First-principles data

| compound | symmetry | theory | elastic constant C11 [GPa] | elastic constant C12 [GPa] | elastic constant C13 [GPa] | elastic constant C33 [GPa] | elastic constant C44 [GPa] |
|---|---|---|---|---|---|---|---|
| Sr3(BO3)As | P63/mmc | DFT (r2SCAN) | 141 | 37.1 | 29.0 | 82.9 | 33.7 |